Crystal  Symmetry  Functional  Result
A15 Zr3Sn  Pm-3n  PBEsol  volume of the unit cell (8 atoms) 172.3 Å³
Si2C3  R3m, rhombohedral  r2SCAN+rVV10  volume of the unit cell (hexagonal axes) 297.8 Å³; number of formula units Z 6
Ga2NP  P-3m1  LDA  volume of the unit cell 133.6 Å³; number of atoms in the cell 8
CsRb3Mg2Sn2  Pm, monoclinic  r2SCAN  volume of the unit cell 356.5 Å³; number of formula units Z 1; volume per atom 44.56 Å³
Ca2MgS3  P-3m1  SCAN+rVV10  volume of the unit cell 126.2 Å³; number of formula units Z 1
As16S17  P1, triclinic  r2SCAN+rVV10  volume of the unit cell (Z = 1) 855.7 Å³; volume per atom 25.93 Å³
TiN  -  rev-vdW-DF2  volume of the unit cell (Z = 4) 76.06 Å³
ScCu4Hg  F-43m, cubic  r2SCAN  volume of the unit cell (Z = 4) 341.0 Å³
SrScSn  P4/nmm  PET-OMAD-S (machine-learned potential)  volume of the unit cell 180.1 Å³; number of atoms in the cell 6
VTeF  Cmc21, orthorhombic  r2SCAN+rVV10  volume of the unit cell (Z = 48) 2686 Å³
Bi7TiSi8O28  P1, triclinic  r2SCAN  volume of the unit cell 581.2 Å³; number of atoms in the cell 44
ZnGa2SnN4  Pc  r2SCAN  volume of the unit cell (16 atoms) 197.8 Å³; volume per atom 12.36 Å³
Nb3V2CN4  P3m1, trigonal  HSE06  volume of the unit cell (Z = 1) 98.92 Å³; volume per atom 9.892 Å³
RhPtAl2  P4/mmm, tetragonal  LDA  volume of the unit cell 54.01 Å³; number of atoms in the cell 4
Ru5NiCu4  P3m1  SevenNet-0 (machine-learned potential)  volume of the unit cell (Z = 1) 130.5 Å³; volume per atom 13.05 Å³
VMoO5  P4/n, tetragonal  r2SCAN+D4  volume of the unit cell 185.1 Å³; number of formula units Z 2; volume per atom 13.22 Å³
ScAgSn  Ima2, orthorhombic  PBE  volume of the unit cell 777.6 Å³; number of atoms in the cell 36
CsSrBr3  Pnma  PET-OMat-S (machine-learned potential)  volume of the unit cell (20 atoms) 848.6 Å³
BaLuAgSe3  Cmcm  r2SCAN+rVV10  volume of the unit cell 624.0 Å³; number of atoms in the cell 24; volume per atom 26.00 Å³
SrIr2O5  Pbcm  r2SCAN+rVV10  volume of the unit cell 373.4 Å³; number of formula units Z 4; volume per atom 11.67 Å³
Sc2BiAlO6  R3, rhombohedral  LAK  volume of the unit cell (hexagonal axes, Z = 3) 355.8 Å³
L21 Co2VGa  -  RPBE  volume of the unit cell (16 atoms) 196.2 Å³
CoMnVO4  Imma, orthorhombic  r2SCAN+U  volume of the unit cell (28 atoms) 304.4 Å³
SnCdGe2As4  Cm, monoclinic  PET-OMat-S (machine-learned potential)  volume of the unit cell (16 atoms) 427.1 Å³
Ni2MnIn  Fm-3m, cubic  r2SCAN  volume of the unit cell 219.4 Å³; number of atoms in the cell 16
ordered MgTe0.25Se0.75  R3m, rhombohedral  RPBE  volume of the unit cell (hexagonal axes) 709.7 Å³; number of atoms in the cell 24
HfGe4O10  Pnnm, orthorhombic  r2SCAN  volume of the unit cell (30 atoms) 295.8 Å³; volume per atom 9.860 Å³
In2Ga3N5  Imm2  PET-MAD-S 1.6 (machine-learned potential)  volume of the unit cell (20 atoms) 258.8 Å³
TiCuZnAl  Pmmm, orthorhombic  PET-OMAD-S (machine-learned potential)  volume of the unit cell (Z = 1) 56.21 Å³; volume per atom 14.05 Å³
In2AlP3  I-4m2, tetragonal  PBEsol  volume of the unit cell 282.6 Å³; number of atoms in the cell 12
ordered ZrSSe0.5Te0.5  P3m1, trigonal  optB88-vdW  volume of the unit cell (6 atoms) 153.1 Å³; volume per atom 25.52 Å³
Pu2SeS  P4/mmm  r2SCAN  volume of the unit cell 98.30 Å³; number of formula units Z 1; volume per atom 24.57 Å³